Simulation summary

Q: What does DFT-PBEsol give for Ba2CPNIBr [Pm]?
A: The conventional cell volume is 436.7 Å³ and the number of atoms in the cell is 14.